First-principles data

Ba2Ac3As4 [No. 164] | DFT-r2SCAN | volume of the conventional unit cell (Z = 1): 357.1 Å³
Na4SnS4 [P-421c] | DFT-r2SCAN | volume of the conventional unit cell: 426.8 Å³ | number of formula units Z: 2
YCuSe2 [No. 12] | DFT-HSE06 | volume of the conventional unit cell: 376.1 Å³ | number of formula units Z: 4 | volume per atom: 23.51 Å³
Al2Mo3O12 [No. 167] | DFT-r2SCAN | volume of the conventional unit cell (hexagonal axes): 1638 Å³ | number of atoms in the cell: 102
AlB3N2P2 [No. 156] | DFT (LDA) | volume of the conventional unit cell (8 atoms): 90.11 Å³
NiPt3Ag2Cu2Al8 [No. 42] | EAM (force field) | volume of the conventional unit cell: 961.6 Å³ | number of formula units Z: 4 | volume per atom: 15.02 Å³
perovskite BaSnO3 | DFT-PBE | volume of the conventional unit cell (Z = 1): 73.48 Å³
La2Ag6Al9 [No. 191] | DFT-r2SCAN | volume of the conventional unit cell: 351.7 Å³ | number of formula units Z: 1
CdHgTe2 [No. 160] | DFT-PBE | volume of the conventional unit cell (hexagonal axes, 12 atoms): 444.1 Å³
Ca3HfSi2O9 [No. 14] | DFT-r2SCAN | volume of the conventional unit cell (60 atoms): 777.6 Å³ | volume per atom: 12.96 Å³
Cu3In2AlO6 [C2/m] | DFT-r2SCAN | volume of the conventional unit cell: 295.8 Å³ | number of atoms in the cell: 24 | volume per atom: 12.33 Å³
Ca2MnAl3 [No. 212] | DFT-r2SCAN | volume of the conventional unit cell: 505.7 Å³ | number of formula units Z: 4
Hf2NbGe [No. 123] | DFT-r2SCAN | volume of the conventional unit cell: 75.64 Å³ | number of formula units Z: 1
La3Cu [No. 123] | PET-OMat-S (machine-learned potential) | volume of the conventional unit cell (Z = 1): 121.1 Å³ | volume per atom: 30.28 Å³
YAuTe2 [No. 166] | r2SCAN+rVV10 | volume of the conventional unit cell (hexagonal axes, Z = 3): 438.7 Å³ | volume per atom: 36.56 Å³
HfTa2 [No. 189] | DFT-PBEsol | volume of the conventional unit cell (6 atoms): 114.4 Å³
BeGa2SiN4 [No. 7] | DFT-r2SCAN | volume of the conventional unit cell: 789.6 Å³ | number of atoms in the cell: 80 | volume per atom: 9.870 Å³
W3CrB4 [No. 44] | PET-OMat-S (machine-learned potential) | volume of the conventional unit cell (Z = 2): 160.7 Å³
Mn2Sb3Te [No. 6] | DFT-r2SCAN | volume of the conventional unit cell (Z = 1): 152.6 Å³
La2Pt2Zn [No. 71] | DFT-PBEsol | volume of the conventional unit cell (10 atoms): 220.3 Å³
CaIrMnSi2 [No. 119] | DFT-r2SCAN | volume of the conventional unit cell (Z = 2): 165.2 Å³
GaAlP2 [No. 156] | PET-MAD-S 1.6 (machine-learned potential) | volume of the conventional unit cell: 81.74 Å³ | number of atoms in the cell: 4
K2CaBr4 [C2/m] | SevenNet-l3i5+D3(BJ) (machine-learned potential) | volume of the conventional unit cell: 455.4 Å³ | number of formula units Z: 2
HfGaSb [No. 43] | r2SCAN+rVV10 | volume of the conventional unit cell (Z = 8): 475.4 Å³
HgCdSeS [No. 24] | DFT-r2SCAN | volume of the conventional unit cell: 438.2 Å³ | number of formula units Z: 4
MgMnTeO6 [No. 149] | DFT-PBEsol (remark: not the ground state) | volume of the conventional unit cell (9 atoms): 96.94 Å³
TiTaNb2 [No. 216] | rVV10 | volume of the conventional unit cell: 291.1 Å³ | number of formula units Z: 4 | volume per atom: 18.19 Å³
Tl2CdZnF6 [No. 13] | r2SCAN+rVV10 | volume of the conventional unit cell: 316.2 Å³ | number of atoms in the cell: 20
VMoN2 [No. 187] | LAK | volume of the conventional unit cell (Z = 2): 76.80 Å³
BaTe [P63/mmc] | DFT-PBE | volume of the conventional unit cell: 351.8 Å³ | number of formula units Z: 4
ReMn2Cu3Al6 [C2/m] | DFT-PBE | volume of the conventional unit cell: 324.7 Å³ | number of atoms in the cell: 24
TiWN3 [No. 63] | DFT-r2SCAN | volume of the conventional unit cell: 885.6 Å³ | number of formula units Z: 16 | volume per atom: 11.07 Å³